Simulation summary

Formula  Space group  Theory  Number of electrons in occupied 3d states per Cu atom  Centre of gravity of the occupied Cu 3d states with respect to the Fermi energy [eV]  Number of electrons in occupied 4s states per Ga atom  Centre of gravity of the occupied Ga 4s states with respect to the Fermi energy [eV]  Number of electrons in occupied 4p states per Ga atom  Centre of gravity of the occupied Ga 4p states with respect to the Fermi energy [eV]
orthorhombic Mg2CuGa3  Pmm2, orthorhombic  r2SCAN  9.8  -3.56  1.3  -6.76  2.7  -3.50